{"formula": "AgAu5Ga2", "sg": "I4/mmm", "xc": "DFT-PBEsol", "unit cell volume [Å³]": 268.2, "number of formula units Z": 2, "volume per atom [Å³]": 16.76}
{"formula": "Hf2AlSi", "sg": "Amm2", "xc": "DFT-r2SCAN", "unit cell volume (8 atoms) [Å³]": 143.8}
{"formula": "Cd2Hg2ZnS5", "sg": "Cm", "xc": "DFT-PBEsol", "unit cell volume [Å³]": 474.3, "number of atoms in the cell": 20, "volume per atom [Å³]": 23.72}
{"formula": "Zr2S3", "sg": "C2/m", "xc": "DFT-r2SCAN", "unit cell volume [Å³]": 410.5, "number of formula units Z": 4}
{"formula": "KLaZn2Sb2O", "sg": "P4/nmm", "xc": "r2SCAN+rVV10", "unit cell volume [Å³]": 331.7, "number of atoms in the cell": 14}
{"formula": "CdWN2", "sg": "P63/mmc", "xc": "r2SCAN+rVV10", "unit cell volume (8 atoms) [Å³]": 100.1, "volume per atom [Å³]": 12.51}
{"formula": "ScRu4Si3", "sg": "P4/mmm", "xc": "DFT-r2SCAN", "unit cell volume [Å³]": 105.0, "number of atoms in the cell": 8}
{"formula": "Na2AcBiSe4", "sg": "P2/m", "xc": "DFT-PBEsol", "unit cell volume [Å³]": 224.1, "number of formula units Z": 1, "volume per atom [Å³]": 28.02}
{"formula": "Sr2CuO2Br2", "sg": "I4/mmm", "xc": "PBE0", "unit cell volume (14 atoms) [Å³]": 298.3}
{"formula": "HfSnO4", "sg": "Cm", "xc": "DFT-PBEsol", "unit cell volume (24 atoms) [Å³]": 343.6, "volume per atom [Å³]": 14.32}
{"formula": "VNiGe", "sg": "Pnma", "xc": "DFT-PBE", "unit cell volume (Z = 4) [Å³]": 157.2}
{"formula": "PbCd16Zn15Se32", "sg": "I-4m2", "xc": "DFT-HSE06", "unit cell volume [Å³]": 3377, "number of atoms in the cell": 128}